Cr4CaCoO8 [F-43m] by PBEsol (remark: not the ground state) → total spin moment 14.99 μB per formula unit
C10H32CuN2O14P4 [P-1] by r²SCAN+rVV10 → total spin moment 1.00 μB per formula unit
ThHfN2 [R-3m] by r2SCAN → total magnetic moment 0.00 μB per formula unit
CrTi2N3 [Immm] by PBEsol → total moment μ_tot 1.87 μB per formula unit